NiCu in Pm-3m | DFT-PBE | cell volume V: 22.90 Å³ | number of formula units Z: 1 | volume per atom: 11.45 Å³
trigonal MgCdSe₂ in P3m1, no. 156 | vdW-DF-C09 | volume of the conventional unit cell: 110.4 Å³ | number of formula units Z: 1
orthorhombic Hf₆CuZn₅ in Immm, no. 71 | SevenNet-0 (machine-learned potential) | unit cell volume (Z = 2): 427.0 Å³ | volume per atom: 17.79 Å³
tetragonal Ni₅GeGa in P4/mmm, no. 123 | PET-OMat-S (machine-learned potential) | unit cell volume: 86.62 Å³ | number of atoms in the cell: 7
tetragonal BaMg in P4/mmm, no. 123 | DFT-HSE06 | unit cell volume (Z = 1): 84.61 Å³
Ga3AlN3Sb in P3m1 | PET-OMat-S (machine-learned potential) | cell volume (8 atoms): 121.9 Å³
TaGe in P63/mmc | DFT-r2SCAN | unit-cell volume (Z = 2): 87.04 Å³ | volume per atom: 21.76 Å³
rocksalt yttrium nitride | DFT-r2SCAN | unit cell volume: 117.4 Å³ | number of formula units Z: 4
orthorhombic Ti₄SiCN in Cmc2₁, no. 36 | DFT-PBEsol | unit-cell volume: 339.4 Å³ | number of formula units Z: 4
rhombohedral GeSi₇ in R3m, no. 160 | DFT-PBE | unit-cell volume (hexagonal axes): 499.0 Å³ | number of formula units Z: 3
orthorhombic RuPo₂ in Pbcn, no. 60 | r2SCAN+rVV10 | unit-cell volume: 308.2 Å³ | number of atoms in the cell: 12
tetragonal MgTaCu₂ in P4/mmm, no. 123 | LAK | unit cell volume: 61.90 Å³ | number of atoms in the cell: 4 | volume per atom: 15.47 Å³